{"formula": "NaNpBr4", "sg": "Imma", "xc": "r2SCAN+U", "magnetic moment per atom [μ_B/atom]": 0.00}
{"formula": "MgZr6O12", "sg": "R-3", "xc": "r2SCAN", "magnetic moment per atom [μ_B/atom]": 0.10}
{"formula": "AlB2-type GdB2", "xc": "PBEsol+SOC", "magnetic moment per atom [μ_B/atom]": 2.38}
{"formula": "SnS3", "sg": "P21212", "xc": "r2SCAN+rVV10", "magnetic moment per atom [μ_B/atom]": 0.00}
{"formula": "Ag4FeF8", "sg": "C2/m", "xc": "r2SCAN+U", "magnetic moment per atom [μ_B/atom]": 0.31}
{"formula": "Fe7Ga", "sg": "I4/mmm", "case": "-1.5% (110) biaxial strain", "xc": "AM05", "magnetic moment per atom [μ_B/atom]": 2.05}
{"formula": "CuMg14VO16", "sg": "Pmmm", "xc": "r2SCAN+U", "magnetic moment per atom [μ_B/atom]": 0.09}
{"formula": "EuSnSi3O9", "sg": "P-6c2", "xc": "r2SCAN", "magnetic moment per atom [μ_B/atom]": 0.50}
{"formula": "Th2NiC2", "sg": "I4/mmm", "xc": "r2SCAN", "magnetic moment per atom [μ_B/atom]": 0.00}
{"formula": "TiIn2AlO6", "sg": "R3", "case": "+1% (0001) biaxial strain", "xc": "PBEsol", "magnetic moment per atom [μ_B/atom]": 0.07}
{"formula": "ordered RhIn0.5Al0.5", "sg": "P4/mmm", "xc": "r2SCAN", "magnetic moment per atom [μ_B/atom]": 0.00}
{"formula": "SrVTeO6", "sg": "P-31c", "xc": "r2SCAN", "magnetic moment per atom [μ_B/atom]": 0.00}